Computed values

Task: estimate the r2SCAN+rVV10 result for HgCdSe2 (space group P-4m2) (at 300 K).
Answer: lattice thermal conductivity (a) 0.80 W/(m K), lattice thermal conductivity (b) 0.80 W/(m K) and lattice thermal conductivity (c) 0.56 W/(m K)

Task: estimate the r2SCAN+U result for trigonal Ba3 Ni1 O9 Sn2 (space group P-3m1, trigonal) (evaluated at temperature T = 300 K).
Answer: cubic forces at classical thermal displacements percent of harmonic 21, four phonon percent of heat carrying phonons scattering 6 and tunnelling percent of conductivity 13

Task: estimate the r2SCAN+rVV10 result for triclinic Br8 K2 Nb1 Tl1 (space group P-1, triclinic).
Answer: electrons per atom (filled shells, Br 4p) 5.4 and band centre from the valence band top (filled shells, Br 4p) -2.22 eV

Task: estimate the LDA result for tetragonal ordered Sc0.25In0.5Al0.25N (space group I-4, tetragonal).
Answer: mean electron effective mass 0.34 electron masses

Task: estimate the r²SCAN result for Ti2Ta4C3P3 (space group C2/c).
Answer: electrons per atom (filled shells, Ti 3d) 2.9, band centre from the Fermi level (filled shells, Ti 3d) -3.22 eV, electrons per atom (filled shells, Ta 5d) 3.9, electrons per atom (filled shells, C 2p) 3.3, band centre from the Fermi level (filled shells, C 2p) -4.72 eV and electrons per atom (filled shells, P 3p) 3.7

Q: What does r²SCAN give for hexagonal Pd2 Sn3 Y3 (space group P-62m, hexagonal)?
A: The colour CIELAB (L*) is 76, the colour CIELAB (a*) is 5, the colour CIELAB (b*) is 1 and the colour CIELAB (C*) is 6.

Task: estimate the r²SCAN result for orthorhombic Ta3 W13 (space group Amm2, orthorhombic).
Answer: absorption of a small sphere in water (400 to 700 nm) 11 μm²/μm³ and absorption of a small sphere in water (700 to 1350 nm) 4.5 μm²/μm³

Q: What does r²SCAN give for LaHoS3 (space group P21/m)?
A: The formation energy is -2.48 eV per atom.

Task: estimate the r2SCAN+rVV10 result for cubic Ag1 Cl6 Cs2 Sc1 (space group Fm-3m, cubic).
Answer: field gradient Vzz (Cs) 0.00 ×10²¹ V/m², field gradient Vzz (Ag) 0.00 ×10²¹ V/m², field gradient Vzz (Sc) 0.00 ×10²¹ V/m², field gradient Vzz (Cl) 7.83 ×10²¹ V/m², field gradient's asymmetry (Cl) 0.00 and quadrupole coupling size (Cl) 15.5 MHz

Q: What does r2SCAN+rVV10 shifted to the HSE06 gap give for triclinic C16H23N3O5 (space group P1, triclinic)?
A: The refractive index at 589 nm (at 51° from a) is 1.56, the refractive index at 589 nm (at 40° from b) is 1.75 and the refractive index at 589 nm (at 38° from c) is 2.02.

Q: What does HSE06 give for the (01-12) surface of rhombohedral cuprous chromite (space group R-3m, rhombohedral) (O-terminated, with CuCr beneath, from the bulk band edges)?
A: The surface ionization energy is 5.65 eV.

Q: What does r²SCAN give for LaMg2SnN (space group P4/mmm)?
A: The states at Fermi level with spin-orbit coupling is 0.06 per eV per atom.